First-principles data

- Cs2Cu3TiF12 (space group P21/c): DFT-r2SCAN isochoric heat capacity CV at T = 50 K 122 J/(mol K), isochoric heat capacity CV at T = 100 K 223 J/(mol K), isochoric heat capacity CV at T = 200 K 335 J/(mol K), isochoric heat capacity CV at T = 298 K 385 J/(mol K), isochoric heat capacity CV at T = 600 K 430 J/(mol K), isochoric heat capacity CV at T = 1000 K 443 J/(mol K)
- Mg2MnAl3S8 (space group R-3m): DFT-r2SCAN isochoric heat capacity CV at T = 50 K 43 J/(mol K), isochoric heat capacity CV at T = 100 K 144 J/(mol K), isochoric heat capacity CV at T = 200 K 263 J/(mol K), isochoric heat capacity CV at T = 298 K 305 J/(mol K), isochoric heat capacity CV at T = 600 K 337 J/(mol K), isochoric heat capacity CV at T = 1000 K 344 J/(mol K)